Simulation summary

Task: estimate the r²SCAN result for Rh6Ga5Al in Immm.
Answer: elastic modulus c44 90.4 GPa, elastic modulus c55 53.2 GPa and elastic modulus c66 91.8 GPa

Q: What does r²SCAN give for Zr3Ti2Zn in P4/mmm?
A: The elastic modulus c11 is 114 GPa, the elastic modulus c12 is 90.8 GPa, the elastic modulus c13 is 86.3 GPa, the elastic modulus c33 is 109 GPa, the elastic modulus c44 is 41.4 GPa and the elastic modulus c66 is 39.6 GPa.

Task: estimate the r²SCAN result for YRhPdAu in Pmmm.
Answer: elastic modulus c11 203 GPa, elastic modulus c12 125 GPa, elastic modulus c13 116 GPa, elastic modulus c22 207 GPa, elastic modulus c23 112 GPa and elastic modulus c33 204 GPa

Task: estimate the r2SCAN+rVV10 result for Ag2CdGeTeSe3 in Cm.
Answer: elastic modulus c44 18.5 GPa, elastic modulus c55 15.8 GPa, elastic modulus c66 7.5 GPa, elastic modulus c15 3.2 GPa, elastic modulus c25 4.1 GPa and elastic modulus c35 4.7 GPa

Task: estimate the r2SCAN+rVV10 result for C3H9Cl4SSb in C2/c.
Answer: elastic modulus c11 23.6 GPa, elastic modulus c12 13.7 GPa, elastic modulus c13 8.3 GPa, elastic modulus c22 19.5 GPa, elastic modulus c23 11.3 GPa and elastic modulus c33 19.2 GPa

Q: What does r²SCAN give for TiMo in Imma?
A: The elastic modulus c11 is 273 GPa, the elastic modulus c12 is 122 GPa, the elastic modulus c13 is 130 GPa, the elastic modulus c22 is 238 GPa, the elastic modulus c23 is 141 GPa and the elastic modulus c33 is 258 GPa.

Q: What does r²SCAN give for AgZn2F6 in C2/m (remark: elastically unstable)?
A: The elastic modulus c44 is -4.9 GPa, the elastic modulus c55 is 43.8 GPa, the elastic modulus c66 is 9.7 GPa, the elastic modulus c15 is 16.6 GPa, the elastic modulus c25 is -7.7 GPa and the elastic modulus c35 is 7.5 GPa.

Q: What does r2SCAN+rVV10 give for CoS6F2 in P-1?
A: The elastic modulus c44 is 21.7 GPa, the elastic modulus c55 is 9.2 GPa, the elastic modulus c66 is 11.1 GPa, the elastic modulus c14 is 4.1 GPa, the elastic modulus c15 is -7.1 GPa and the elastic modulus c16 is -1.5 GPa.